Q: What does hybrid DFT (HSE06) give for TaTiMo2Si4 (space group Pm) (remark: doubtful: it includes the strain energy of another functional's geometry)?
A: The formation energy is -0.48 eV/atom.

Task: estimate the DFT (r2SCAN) result for CaPd3Sn2 (space group P6/mmm).
Answer: bare plasma frequency ω_pl 4.92 eV, Fermi velocity v_F (rms) 6.30 ×10⁵ m/s, product of electrical resistivity ρ and carrier mean free path λ 14.4 ×10⁻¹⁶ Ω m², minimum plasma frequency 3.75 eV, max. plasma freq. 6.67 eV and ρλ product along the best axis 9.18 ×10⁻¹⁶ Ω m²

Task: estimate the PET-OMat-S (machine-learned potential) result for NiAu7 (space group Fm-3m).
Answer: bulk modulus K 141 GPa

Task: estimate the hybrid DFT (HSE06) result for a tin monovacancy (V(Sn)) in PbSnTe2 (space group R3m).
Answer: (0/-1) level relative to the valence band maximum 0.00 eV, (0/-1) level's depth below the conduction band minimum 0.53 eV, (-1/-2) level relative to the valence band maximum 0.02 eV and (-1/-2) level's depth below the conduction band minimum 0.50 eV

Q: What does DFT (r2SCAN) give for CdAl2Se3Te (space group P1)?
A: The static dielectric constant ε_0 is 8.8.

Q: What does DFT (r2SCAN) give for Zr2MoSi2 (space group P4/mbm)?
A: The DOS(E_F) is 0.31 per eV per atom.

Q: What does GFN1-xTB (tight binding) give for SC16 GaAs (space group Pa-3)?
A: The hardness (Vickers, empirical estimate) is 5.061 GPa, the longitudinal wave speed c_L in a polycrystal is 4.272 km/s, the polycrystalline shear wave velocity is 2.482 km/s and the elastic Debye temperature θ_D is 292.3 K.
Experimentally, GaAs (F-43m) has a Knoop hardness of 750 kgf/mm² (300 K), a longitudinal speed of sound of 5.2 km/s (293 K), a transverse speed of sound of 3.35 km/s (single crystal, 300 K, piezoelectrically active shear mode) and a Debye temperature of 356 K (210 K, calorimetric).

Q: What does HSE06+D3 give for a two-dimensional structure of LaFAt2 (space group R3m) (3 layers)?
A: The energy of cleavage is 0.17 J m-2.

Task: estimate the r²SCAN+rVV10 result for ordered BiOI0.25Cl0.75 (space group P4mm).
Answer: Bi–O nearest-neighbor distance 2.32 Å, Bi–Cl nearest-neighbor distance 3.07 Å and Bi–I nearest-neighbor distance 3.34 Å

Q: What does DFT (r2SCAN) give for BaSeO4 (space group P2_1/c)?
A: The u_rms(O) along a at 298 K is 0.125 Å, the root mean square displacement (RMSD) of O along the crystallographic b axis at 298 K is 0.139 Å and the square root of the c-axis mean-square displacement (MSD) of O at 298 K is 0.126 Å.

Q: What does r²SCAN+rVV10 give for Al2Sn3N4 (space group P3m1) (remark: the magnetic order is undecided)?
A: The magnitude of the spin polarization at the Fermi level is 4 %.

Q: What does DFT (r2SCAN) give for half-Heusler TiCoAs?
A: The bulk modulus K is 177 GPa.

Q: What does HSE06+D3 give for BaMgHgSb2 (space group Pnma)?
A: The theoretical electronic band gap is 0.35 eV.

Q: What does DFT (r2SCAN) give for FeCoNi3 (space group P4/mmm)?
A: The net magnetic moment μ is 1.40 μB per atom.

Task: estimate the DFT (r2SCAN) result for Ca2Pt4InSn3 (space group P-4m2).
Answer: σ_abs/V for a small spherical nanoparticle in water at λ = 400–700 nm 29 μm²/μm³ and σ_abs/V for a small spherical nanoparticle in water at λ = 700–1350 nm 5.5 μm²/μm³

Q: What does r²SCAN+rVV10 give for C6H8Cl2CuN4 (space group P-1)?
A: The DOS effective mass m_d* of the conduction band is 7.7 m0, the effective DOS N_c (T = 300 K) is 5.4e+20 per cm³, the energy offset of the next same-spin conduction band is 0.00 eV, the separation between E_c↑ and E_c↓ is 2.87 eV, the hole effective mass m_p* is 3.0 m0 and the hole DOS mass m_dh is 5.0 m0.